Crystal, Space group, Method, Result
SrMgPd5P2, P4/mmm, r2SCAN, Sr 4d PDOS at E_F (states/eV/Sr atom) 0.22; Pd 4d PDOS at E_F (states/eV/Pd atom) 0.24; P 3p PDOS at E_F (states/eV/P atom) 0.31
Na2Tl3OsO6, #12, r2SCAN, Tl 6s PDOS at E_F (states/eV/Tl atom) 0.026; Tl 6p PDOS at E_F (states/eV/Tl atom) 0.085; Os 5d PDOS at E_F (states/eV/Os atom) 0.98; O 2p PDOS at E_F (states/eV/O atom) 0.17
Mn3Pd6Zn, P-1, r2SCAN, Mn 3d PDOS at E_F (states/eV/Mn atom) 0.20; Pd 4d PDOS at E_F (states/eV/Pd atom) 0.19; Zn 3d PDOS at E_F (states/eV/Zn atom) 0.006
Au2SnTe3, #12, r²SCAN+rVV10, Au 5d PDOS at E_F (states/eV/Au atom) 0.22; Sn 5s PDOS at E_F (states/eV/Sn atom) 0.17; Sn 5p PDOS at E_F (states/eV/Sn atom) 0.15; Te 5s PDOS at E_F (states/eV/Te atom) 0.017; Te 5p PDOS at E_F (states/eV/Te atom) 0.56
Ca3Ir4Ge13, #223, r2SCAN, Ca 3d PDOS at E_F (states/eV/Ca atom) 0.20; Ir 5d PDOS at E_F (states/eV/Ir atom) 0.23; Ge 4s PDOS at E_F (states/eV/Ge atom) 0.049; Ge 4p PDOS at E_F (states/eV/Ge atom) 0.34
Ca2LaAu3, P4/mmm, r2SCAN, Ca 3d PDOS at E_F (states/eV/Ca atom) 0.52; La 5d PDOS at E_F (states/eV/La atom) 0.95; La 4f PDOS at E_F (states/eV/La atom) 0.15; Au 5d PDOS at E_F (states/eV/Au atom) 0.066
VMnP2, #26, r2SCAN, V 3d PDOS at E_F (states/eV/V atom) 0.75; Mn 3d PDOS at E_F (states/eV/Mn atom) 0.75; P 3p PDOS at E_F (states/eV/P atom) 0.15
Heusler LiAg2Sn, -, r2SCAN, Ag 4d PDOS at E_F (states/eV/Ag atom) 0.052; Sn 5s PDOS at E_F (states/eV/Sn atom) 0.050; Sn 5p PDOS at E_F (states/eV/Sn atom) 0.56
Mg4AuIn2, I4/mmm, r2SCAN, Au 5d PDOS at E_F (states/eV/Au atom) 0.031; In 5s PDOS at E_F (states/eV/In atom) 0.097; In 5p PDOS at E_F (states/eV/In atom) 0.42
ScZr2Rh9, #123, r2SCAN, Sc 3d PDOS at E_F (states/eV/Sc atom) 0.55; Zr 4d PDOS at E_F (states/eV/Zr atom) 0.61; Rh 4d PDOS at E_F (states/eV/Rh atom) 0.78
Nd5Sb3, #193, r²SCAN+rVV10, Nd 5d PDOS at E_F (states/eV/Nd atom) 1.20; Sb 5s PDOS at E_F (states/eV/Sb atom) 0.006; Sb 5p PDOS at E_F (states/eV/Sb atom) 0.092
TaNi6Zn5, #65, r2SCAN, Ta 5d PDOS at E_F (states/eV/Ta atom) 0.80; Ni 3d PDOS at E_F (states/eV/Ni atom) 0.41; Zn 3d PDOS at E_F (states/eV/Zn atom) 0.008
BaSr2BiN, #123, r²SCAN+rVV10, Ba 5d PDOS at E_F (states/eV/Ba atom) 0.011; Sr 4d PDOS at E_F (states/eV/Sr atom) 0.007; Bi 6s PDOS at E_F (states/eV/Bi atom) 0.001; Bi 6p PDOS at E_F (states/eV/Bi atom) 0.001; N 2p PDOS at E_F (states/eV/N atom) 0.044
UAsTe, #139, r2SCAN, U 6d PDOS at E_F (states/eV/U atom) 0.13; U 5f PDOS at E_F (states/eV/U atom) 1.54; As 4s PDOS at E_F (states/eV/As atom) 0.021; As 4p PDOS at E_F (states/eV/As atom) 0.22; Te 5s PDOS at E_F (states/eV/Te atom) 0.003; Te 5p PDOS at E_F (states/eV/Te atom) 0.095
MnPd7Sb2Te2, #139, r2SCAN, Mn 3d PDOS at E_F (states/eV/Mn atom) 0.21; Pd 4d PDOS at E_F (states/eV/Pd atom) 0.21; Sb 5s PDOS at E_F (states/eV/Sb atom) 0.037; Sb 5p PDOS at E_F (states/eV/Sb atom) 0.43; Te 5s PDOS at E_F (states/eV/Te atom) 0.028; Te 5p PDOS at E_F (states/eV/Te atom) 0.50
Ti2Mo, #139, r2SCAN, Ti 3d PDOS at E_F (states/eV/Ti atom) 1.10; Mo 4d PDOS at E_F (states/eV/Mo atom) 0.89